Simulation summary

## CsIO8P2 [C2/m, #12]
r²SCAN shifted to the HSE06 gap+SOC results
long-wavelength index of refraction: 1.89
high-frequency dielectric constant ε_∞: 3.57
real refractive index (589 nm): 1.97
optical anisotropy Δn in the long-wavelength limit: 0.094
Δn(589 nm): 0.119
ν_d: 14

## Ba3NaO6Ta [R-3c, #167]
r²SCAN shifted to the HSE06 gap results
long-wavelength index of refraction: 1.94
high-frequency dielectric constant ε_∞: 3.75
real refractive index (589 nm): 1.98
optical anisotropy Δn in the long-wavelength limit: 0.010
Δn(589 nm): 0.009
ν_d: 35

## Ag2AsInTe4 [I-4, #82]
r²SCAN+rVV10 shifted to the HSE06 gap results
long-wavelength index of refraction: 3.41
high-frequency dielectric constant ε_∞: 11.6
real refractive index (589 nm): 3.64
optical anisotropy Δn in the long-wavelength limit: 0.073
Δn(589 nm): 0.535
E_onset (direct absorption, α = 1/μm): 1.44 eV

## MnWN2 [Pbcm]
r²SCAN shifted to the HSE06 gap results
long-wavelength index of refraction: 3.56
high-frequency dielectric constant ε_∞: 12.7
real refractive index (589 nm): 4.54
optical anisotropy Δn in the long-wavelength limit: 0.240
Δn(589 nm): 0.440
E_onset (direct absorption, α = 1/μm): 1.88 eV

## LiMo3O16P3 [P-1, #2]
r²SCAN+U shifted to the HSE06 gap results
long-wavelength index of refraction: 1.92
high-frequency dielectric constant ε_∞: 3.67
real refractive index (589 nm): 1.98
optical anisotropy Δn in the long-wavelength limit: 0.164
Δn(589 nm): 0.163
E_onset (direct absorption, α = 1/μm): 3.02 eV

## ClDy2IS2 [Pmm2, #25]
r²SCAN+rVV10 shifted to the HSE06 gap results
long-wavelength index of refraction: 2.15
high-frequency dielectric constant ε_∞: 4.64
real refractive index (589 nm): 2.25
optical anisotropy Δn in the long-wavelength limit: 0.085
Δn(589 nm): 0.114
ν_d: 16

## O6RuTe2 [P21/c, #14]
r²SCAN shifted to the HSE06 gap results
long-wavelength index of refraction: 2.15
high-frequency dielectric constant ε_∞: 4.62
real refractive index (589 nm): 2.39
optical anisotropy Δn in the long-wavelength limit: 0.132
Δn(589 nm): 0.092
E_onset (direct absorption, α = 1/μm): 2.14 eV

## CdK2S4Zn2 [C2/m, #12]
r²SCAN shifted to the HSE06 gap results
long-wavelength index of refraction: 2.16
high-frequency dielectric constant ε_∞: 4.67
real refractive index (589 nm): 2.25
optical anisotropy Δn in the long-wavelength limit: 0.072
Δn(589 nm): 0.086
ν_d: 17